Computed values

formula & space group & system & method & remark & result \\
\hline
BaZn2O3 & Immm & absolute temperature 300 K & r2SCAN & - & frequency at which the normalised accumulated lattice thermal conductivity for 100 nm crystallites reaches 50% 83 cm^-1; frequency at which the normalised accumulated lattice thermal conductivity for 100 nm crystallites reaches 90% 308 cm^-1 \\
Li2CrTc3O8 & R3m & - & r²SCAN+U & - & energy above the hull (EAH) 0.0 meV/atom; ρ 5.63 g/cm³ \\
CuTaS3 & Pnma & - & r2SCAN & - & square root of the per-axis mean-square displacement (MSD) of Cu at 0 K 0.047 Å; square root of the per-axis mean-square displacement (MSD) of Ta at 0 K 0.032 Å; square root of the per-axis mean-square displacement (MSD) of S at 0 K 0.048 Å \\
Ti2SnO6 & P-31m & Sn_i & HSE06 & further charges may be stable & charge-state transition level (+3/+4) referenced to the VBM 3.35 eV; charge-state transition level (+3/+4) under the CBM 0.12 eV; charge-state transition level (+2/+3) referenced to the VBM 3.40 eV; charge-state transition level (+2/+3) under the CBM 0.07 eV; charge-state transition level (+1/+2) referenced to the VBM 3.44 eV; charge-state transition level (+1/+2) under the CBM 0.03 eV \\